Calculated properties

ScCrHfO5 in Cc | GGA-PBE | unit-cell volume: 381.1 Å³ | number of atoms in the cell: 32 | volume per atom: 11.91 Å³
La2LuCl9 in P321 | HSE06 | conventional cell volume: 985.2 Å³ | number of atoms in the cell: 24